DFT results

| Crystal | Symmetry | Theory | Computed smallest direct gap [eV] |
|---|---|---|---|
| RbGaP | C2/m | MN12-SX | 1.238 |